Simulation summary

## As2 S3 (Pnma, #62)
HSE06+D3 results
volume of the unit cell: 406.6 Å³
number of atoms in the cell: 20
volume per atom: 20.33 Å³

## fluorite CdF2 (Fm-3m, #225)
BLYP results
unit cell volume (12 atoms): 171.0 Å³
volume per atom: 14.25 Å³

## Ag2 Cl3 P3 Ta2 (Amm2, #38)
PBE results
unit cell volume: 396.1 Å³
number of formula units Z: 2
volume per atom: 19.81 Å³

## Cr1 S2 Se2 W1 (P3m1, #156)
rev-vdW-DF2 results
unit-cell volume (6 atoms): 110.2 Å³

## Cd1 O3 Si1 (R32, #155)
AM05 results
cell volume V (hexagonal axes, Z = 6): 309.7 Å³

## ordered In0.8Al0.2Sb0.2As0.8 (Cm, #8)
PBEsol results
cell volume (20 atoms): 566.7 Å³

## YWN3 (R3c)
r²SCAN results
cell volume V (hexagonal axes): 366.6 Å³
number of formula units Z: 6

## ordered PbMnS1.5Te0.5 (Pm, #6)
PBEsol results
remark: not the ground state
volume of the unit cell (8 atoms): 218.3 Å³